Task: estimate the r²SCAN+rVV10 result for Fe$_2$Rb$_3$Se$_4$ [Pnma].
Answer: mean Bader basin volume (Rb) 28.2 Å³, mean Bader basin volume (Fe) 13.4 Å³ and mean Bader basin volume (Se) 39.2 Å³

Task: estimate the r2SCAN result for Ti$_2$PdAgF$_{11}$ [C2/m].
Answer: mean Bader basin volume (Ag) 18.8 Å³, mean Bader basin volume (Pd) 14.9 Å³, mean Bader basin volume (Ti) 6.5 Å³ and mean Bader basin volume (F) 14.2 Å³